Within r2SCAN, TaAlO4 (I4_1md) is found to have a volume of the conventional unit cell of 247.4 Å³ and a number of formula units Z of 4.